First-principles data

Compound, Symmetry, System, Method, Remark, Result
Rb2TaNiS4, Fddd, -, r2SCAN+rVV10, -, hole effective density of states (Nv) at 300 K 5.8e+20 cm⁻³; energy separation to the next valence band of the same spin 0.00 eV; absolute energy difference between the majority- and minority-spin VBMs 0.38 eV
tetragonal U3Si2C2, I4/mmm, -, r²SCAN, -, mean atomic volume 17.0 A^3/atom
orthorhombic Ti2BAs, Cmcm, -, HSE06, -, "near-Fermi-level density of states (DOS, window half-width ≈ 0.2 eV) 0.330 states/eV per atom"
monoclinic LaB3O6, C2/c, "boron self-interstitial (B(i)), under the most favorable growth conditions for the defect", r2SCAN with HSE06 band edges, further charges may be stable, midgap formation energy 3.49 eV
tetragonal Sn3Ni4MgLa2, P-4m2, -, r²SCAN, -, calculated electronic band gap 0.00 eV
orthorhombic Pd13Fe3, Amm2, -, r²SCAN, -, d(log moment)/d(log volume) 0.11; bulk modulus (K) 182 GPa
cubic HfCa6S8, Fm-3m, uniaxial strain ε = +3% along [111], HSE06, -, mean atomic volume 24.5 A^3/atom
CsRbSbF5, Amm2, -, PET-MAD-S 1.6 (machine-learned potential), -, formation energy -2.84 eV atom⁻¹
Ge4S6SeTe, R3m, -, PET-OMat-S (machine-learned potential), -, lowest optical-branch frequency at the BZ center (negative for an imaginary mode) 65.29 cm⁻¹
GaAlBi2, R3m, -, vdW-DF, -, calculated electronic band gap 0.00 eV
perovskite OsNaO3, -, 600 K, r²SCAN, -, phononic part of the thermal conductivity for heat flow along the crystallographic a axis 4.7 W/(m K); κ_L along b 4.6 W/(m K); c-axis lattice thermal conductivity 4.8 W/(m K)
La3Ga3Ge, Imm2, "(010) surface, 6.6 Å film", PBEsol, -, "near-Fermi-level density of states (DOS, window half-width ≈ 0.2 eV) 0.986 states/eV per atom"